DFT results

With self-consistent phonons (a learned potential corrected by PBEsol, on DFT's structure as the potential relaxed it when warm), we obtain for RaBa2O2Te in Immm (temperature: 1200) a vibrational free energy at 1200 K (SCPH, PBEsol-corrected ML potential) of -630.2 meV per atom and a vibrational entropy at 1200 K by SCPH in a potential corrected to PBEsol of 450.6 J/(mol K).